First-principles data

r2SCAN meta-GGA gives YMgRhCu (space group F-43m) an Y 4d projected DOS at the Fermi level (states/eV per Y atom) of 1.02, a Rh 4d projected DOS at the Fermi level (states/eV per Rh atom) of 0.54 and a Cu 3d projected DOS at the Fermi level (states/eV per Cu atom) of 0.078.